Calculated properties

crystal & symmetry & functional & result \\
\hline
orthorhombic Ca$_3$ZnGa & Cmcm & r2SCAN & cell volume V 556.0 Å³; number of atoms in the cell 20; volume per atom 27.80 Å³ \\
triclinic Au$_3$IrOF$_4$ & P$\bar{1}$ & r2SCAN & cell volume V (Z = 4) 546.8 Å³ \\
hexagonal Hf$_2$Zr$_2$Cr$_3$Fe$_5$ & P6$_3$/mmc & PBE & cell volume V (24 atoms) 348.0 Å³; volume per atom 14.50 Å³ \\
trigonal MgZn$_3$S$_4$ & P3m1 & r2SCAN+D3(BJ) & cell volume V 160.1 Å³; number of formula units Z 1 \\
orthorhombic Zr$_2$B$_3$ & Cmcm & HISS & cell volume V 227.8 Å³; number of formula units Z 4 \\
KFe2Mo2O10H3 & C2/m & r2SCAN+U & cell volume V 446.0 Å³; number of atoms in the cell 36 \\
Ge3Bi2Se3Te3 & C2/m & SevenNet-l3i5 (machine-learned potential) & cell volume V 638.8 Å³; number of formula units Z 2 \\
tetragonal Sr$_2$RuNbO$_6$ & I4/m & MACE-MPA-0 (machine-learned potential) & cell volume V (Z = 2) 261.4 Å³ \\
monoclinic NiPd$_2$Sn$_4$ & C2/m & r2SCAN & cell volume V 282.9 Å³; number of formula units Z 2 \\
monoclinic Ca$_2$CdI$_6$ & C2/m & rVV10 & cell volume V 700.2 Å³; number of atoms in the cell 18 \\
rhombohedral Rb$_2$HgF$_4$ & R3m & HSE06 & cell volume V (hexagonal axes, 21 atoms) 461.6 Å³; volume per atom 21.98 Å³ \\
Ta2TiC3 & C2/m & PBE & cell volume V 262.3 Å³; number of formula units Z 4 \\
orthorhombic RhSn$_{10}$Ge$_4$SbO$_{32}$ & Fmm2 & HSE06 & cell volume V (192 atoms) 2154 Å³ \\
tetragonal Fe$_4$AlSb$_2$ & I4/mcm & r2SCAN & cell volume V 439.6 Å³; number of atoms in the cell 28 \\
monoclinic Mn$_2$Co$_2$GaAl$_3$ & C2/m & r2SCAN & cell volume V 202.7 Å³; number of formula units Z 2 \\
tetragonal PbAgO$_2$ & P4/mmm & PBEsol & cell volume V (Z = 1) 59.58 Å³ \\